Simulation summary

| Formula | Symmetry | Case | Functional | Result |
|---|---|---|---|---|
| SrCuAs | No. 194 | at 300 kelvin | r2SCAN | cubic force at classical thermal amplitudes (% of harmonic) 20; 4ph percentage of the scattering rate of heat-carrying modes 7; 100 × κ$_C$/(κ$_P$ + κ$_C$) 2 |
| La4PtTe2Se | P2/m | - | r2SCAN+rVV10 | formation enthalpy -1.78 eV/atom |